Computed values

When FeRh2Pt (space group Pmm2) is calculated with DFT (r2SCAN), the site moments (Fe) is 3.36 μB and the site moments (Pt) is 0.26 μB.
When BaSi6N8 (space group Imm2) (evaluated at temperature T = 600 K) is calculated with DFT (r2SCAN), the frequency below which heat is carried in 100 nm grains (50%) is 251 cm-1 and the frequency below which heat is carried in 100 nm grains (90%) is 484 cm-1.